Zn2InAl2 (space group I4/mmm, no. 139) | DFT-r2SCAN (remark: metallic, and in good metals electrons carry most of the heat) | Wiedemann–Franz electronic thermal conductivity at 300 K 93 W/mK | Pugh's ductility index (B/G) 1.82 | longitudinal sound velocity 4.65 km/s | shear sound velocity 2.62 km/s | mean sound velocity vm 2.91 km/s | Debye characteristic temperature 329 K | κph,min 0.79 W/mK
MnNi3 (space group C2/m, no. 12) | DFT-r2SCAN | Js 1.48 T | degree of spin polarisation at the Fermi energy -60 %; vs experiment: MnNi3 (L1_2, Pm-3m): saturation magnetisation = 1 T
amorphous Hf0.4La0.25Ta0.23Sr0.12Ox | r²SCAN+rVV10 (remark: a learned potential made the glass) | mass density ρm 7.70 g/cm³
Ru4Al9In3 (space group P2/m, no. 10) | DFT-r2SCAN | calculated electronic band gap 0.00 eV
PdGe4 (space group P4/nbm) | r²SCAN+rVV10 | ρλ along the worst axis 12.6 ×10⁻¹⁶ Ω m²
orthorhombic potassium perchlorate | DFT-HSE06 | calculated direct band gap 8.04 eV | calculated band-gap energy (incl. SOC) 8.00 eV; vs experiment: band gap = 6.0 eV (approximate value)
Fe2O2(TeO3) (space group P21/c), at 300 K | r²SCAN+U | κ_lat 4.5 W/mK | kL (no isotope scattering) 4.5 W/mK | lattice thermal conductivity including grain-boundary scattering (100 nm grains) 2.9 W/mK | lattice thermal diffusivity 1.8 mm²/s | constant-volume volumetric heat capacity ρc_v 2.54 MJ/(m³ K) | heat-capacity-weighted anharmonic phonon linewidth as a percentage of frequency 2.2
Ti3Mn2Si3 (space group Cmcm) | DFT-r2SCAN | elastic stiffness C44 91.3 GPa | elastic stiffness C55 113 GPa | elastic stiffness C66 110 GPa